With hybrid DFT (HSE06), we obtain for the (11-20) surface of BaTiF6 [R-3m] (3.7 Å film) a computed band gap of 7.1 eV.
With DFT (r2SCAN), we obtain for La3Cu2Al4 [C2/m] a colour CIELAB (L*) of 80, a colour CIELAB (a*) of 1, a colour CIELAB (b*) of 0.00 and a colour CIELAB (C*) of 1.